Calculated properties

hexagonal HoHg2 (P6/mmm)
functional: r2SCAN
average net Bader charge per Ho atom: 1.57 e
average net Bader charge per Hg atom: -0.79 e

tetragonal TiAl2Si (I4/mmm)
functional: r2SCAN
average net Bader charge per Ti atom: 1.03 e
average net Bader charge per Al atom: 0.23 e
average net Bader charge per Si atom: -1.49 e